Calculated properties

Crystal & Space group & System & Theory & Result & experimental value \\
\hline
BaIr12B6 & R-3m, #166 & - & r2SCAN & Ba-site Vzz -5.40 ×10²¹ V/m²; electric field gradient asymmetry η at the barium nucleus 0.00; absolute value of eQV_zz/h at the barium nucleus 30.8 MHz; highest nuclear quadrupole resonance frequency of barium 15.4 MHz; B-site Vzz -0.50 ×10²¹ V/m²; electric field gradient asymmetry η at the boron nucleus 0.86 & - \\
Sn3Te & P4/mmm, #123 & - & r2SCAN+rVV10 & DOS at the Fermi level 0.37 per eV per atom & - \\
MgAl2GeN4 & I-42m, #121 & - & r2SCAN & largest eigenvalue of κ_lat (r2SCAN, phonon BTE, T = 300 K) 93.58 W/m-K; increase in κL from natural abundance to isotopically pure at room temperature in r2SCAN 13.34 % & - \\
BaSr2Fe2PbO9 & P-3m1, #164 & - & HSE06 & magnetic moment 0.5 μ_B/atom & - \\
IrIn3Sn & C2/m, #12 & - & r2SCAN & interband imaginary permittivity ε″ at 0.5 eV 79; interband imaginary permittivity ε″ at 0.75 eV 59; interband imaginary permittivity ε″ at 1 eV 45; interband imaginary permittivity ε″ at 1.25 eV 37; interband imaginary permittivity ε″ at 1.5 eV 27; interband imaginary permittivity ε″ at 2 eV 17 & - \\
(100) Hf2PtSi2 surface & P4/mbm, #127 & d_slab = 12.6 Å & HSE03+SOC & theoretical energy gap 0.0 eV & - \\
pyrochlore Cu2Hg2SF6 & - & - & r2SCAN & Cu-site Vzz -1.55 ×10²¹ V/m²; electric field gradient asymmetry η at the copper nucleus 0.00; absolute value of eQV_zz/h at the copper nucleus 8.24 MHz; highest nuclear quadrupole resonance frequency of copper 4.12 MHz; S-site Vzz 0.00 ×10²¹ V/m²; F-site Vzz 8.81 ×10²¹ V/m² & - \\
Sr3P3N7 & P2/c, #13 & - & r2SCAN & ratio of bulk to shear moduli (K/G) 1.88; speed of sound (longitudinal) 6.43 km/s; transverse elastic wave velocity vt 3.58 km/s; Debye velocity 3.99 km/s; TD 499 K; κL,min 1.3 W/m-K & - \\
NbCrC2 & R-3m & - & r2SCAN & volumetric mass density 6.88 g/cm3; energy relative to competing phases 67 meV per atom; cohesive energy Ec 6.54 eV per atom; density of states at the Fermi energy 0.12 per eV per atom & - \\
K2CN2 & C2/m & - & r2SCAN & volume per atom 18 A^3/atom & - \\
InGaF6 & P-31c & - & r2SCAN & clamped-ion dielectric permittivity ε(∞) 2.28; vibrational part of the static dielectric constant 3.95; n 1.51; birefringence Δn 0.018; electronic zero-frequency reflectivity R(0) 0.041; αe 7.20 Å³ per formula unit & - \\
Ni2Pt6Au & C2/m, #12 & - & r2SCAN & theoretical band gap with SOC 0.00 eV & - \\
(001) Au3Ag4In2 surface & C2/m, #12 & d_slab = 8.2 Å & PBEsol & surface energy γ 1.2 J m-2 & - \\
BaTa6O16 & Amm2 & - & r2SCAN & Eg (r2SCAN, no SOC) 2.75 eV & - \\
HfWCSi & R3m & at 20 GPa & LDA & average Fermi velocity 3.591 10⁵ m/s & - \\
C16H14N4O6 & P21/c, #14 & F substitutional on O, 4e (0.17, 0.14, 0.02), μi from equilibrium with the host's decomposition phases & r2SCAN+rVV10 with HSE06 band edges & formation energy with the Fermi level at midgap 2.17 eV & - \\
CsHgBeF6 & C2, #5 & - & r2SCAN & electron effective mass 27.00 m_0 & - \\
FeIn(BO3)2 & R-3, #148 & calculated at 300 K & r2SCAN+U & phonon thermal conductivity in the a direction inside one 100 nm grain 9.0 W/m-K; intragrain lattice thermal conductivity along b for a grain size of 100 nm 9.0 W/m-K; κL along c in a single 100 nm grain 6.3 W/m-K & - \\
La2PdCu3 & Fmmm, #69 & - & anisotropic Eliashberg theory in r2SCAN & anisotropic Eliashberg Tc (r2SCAN, with any spin-orbit correction) 1.4 K & - \\
MgFeSnO4 & P4122, #91 & double counting: following, bands: pbesol, kelvin: 600 & PBEsol+DMFT at 600 K & magnetic-ion contribution to the states at the poorer edge of the DMFT gap (0 if there is no gap or a wide band sets it) 6 % & - \\
ordered Hg0.8Cd0.2Te & P21, #4 & - & PBEsol & volumetric mass density 6.70 g/cm3; energy relative to competing phases 37 meV per atom & - \\
Ti2NbAlB8 & P6/mmm, #191 & - & r2SCAN & Ti-site Vzz 1.97 ×10²¹ V/m²; electric field gradient asymmetry η at the titanium nucleus 0.00; absolute value of eQV_zz/h at the titanium nucleus 11.8 MHz; highest nuclear quadrupole resonance frequency of titanium 2.52 MHz; Nb-site Vzz 4.22 ×10²¹ V/m²; electric field gradient asymmetry η at the niobium nucleus 0.00 & - \\
NaTl3Mn2Cl8 & P-3m1, #164 & - & r2SCAN+U+rVV10 & volume per atom 28 A^3/atom & - \\
cubic ScNiSb(110)/cubic InAs(110) & - & - & r2SCAN+rVV10 with HSE06 band edges & ΔEv (ScNiSb relative to InAs) 0.885 eV; ΔEc (ScNiSb relative to InAs) 0.954 eV & - \\
Mg8In3Ga2 & Cmmm, #65 & - & r2SCAN & formation energy from the elements -0.1 eV per atom & - \\
RhSn2 & I4/mcm & - & rVV10 & a 6.561 Å; cell parameter along the c axis 5.827 Å & a = 6.398, c = 5.643 Å (CuAl2 type, quenched from above 500 C) \\
HfAg3Zn12 & P4/mmm, #123 & - & r2SCAN & width of the photon-energy range with hyperbolic dispersion 0.00 eV; average interband dielectric loss factor ε″ over the 800–2500 nm band 59 & - \\
C8H7BrO3 & P21/c, #14 & - & r2SCAN+rVV10 & n(C 2p) per atom summed over filled states 2.6; mean energy of the filled carbon 2p states measured from the valence band edge -5.25 eV; n(H 1s) per atom summed over filled states 0.6; mean energy of the filled hydrogen 1s states measured from the valence band edge -5.93 eV; n(O 2p) per atom summed over filled states 4.5; mean energy of the filled oxygen 2p states measured from the valence band edge -4.51 eV & - \\
TaW2S6 & Cm, #8 & isolated sheet, 2 layers thick & rVV10 & energy of cleavage 0.5 J m-2 & - \\
LaAu3Al2 & Cmcm & - & r2SCAN & La-site Vzz 3.77 ×10²¹ V/m²; electric field gradient asymmetry η at the lanthanum nucleus 0.89; absolute value of eQV_zz/h at the lanthanum nucleus 18.8 MHz; highest nuclear quadrupole resonance frequency of lanthanum 3.69 MHz; Al-site Vzz 1.55 ×10²¹ V/m²; electric field gradient asymmetry η at the aluminum nucleus 0.62 & - \\
BaLa5In6 & P2/m, #10 & - & r2SCAN & stiffness coefficient c44 34.9 GPa; stiffness coefficient c55 10.0 GPa; stiffness coefficient c66 35.3 GPa; stiffness coefficient c15 0.9 GPa; stiffness coefficient c25 1.5 GPa; stiffness coefficient c35 -10.3 GPa & - \\
KRbSn2SO2 & C2/m & - & r2SCAN0 & theoretical energy gap 2.0 eV & - \\